First-principles data

* Rb2GeAs2 in Ibam: r2SCAN+rVV10 VBM-referenced center of mass of the occupied As 4s partial DOS -9.91 eV, 4p orbital population per As atom (occupied states) 4.0, VBM-referenced center of mass of the occupied As 4p partial DOS -1.85 eV
* KPuCl5 in C2/c: r2SCAN+U VBM-referenced center of mass of the occupied Cl 3p partial DOS -1.43 eV
* Gd2TeS2 in P-3m1: r2SCAN+rVV10 VBM-referenced center of mass of the occupied Te 5p partial DOS -1.71 eV, 3p orbital population per S atom (occupied states) 4.7, VBM-referenced center of mass of the occupied S 3p partial DOS -2.58 eV
* Cs2TlAgBr4 in Cmcm: r2SCAN+rVV10 VBM-referenced center of mass of the occupied Ag 4d partial DOS -2.50 eV, 4p orbital population per Br atom (occupied states) 5.6, VBM-referenced center of mass of the occupied Br 4p partial DOS -1.26 eV